Computed values

Sr5Ru2N6 [C2/c, No. 15]; r2SCAN; E_hull 58 meV/atom; cohesive energy per atom 4.48 eV per atom; electronic density of states at the Fermi level N(EF) 0.43 per eV per atom; bare electronic specific heat coefficient γ 13.3 mJ/(mol K²); ρ_calc 5.24 g/cc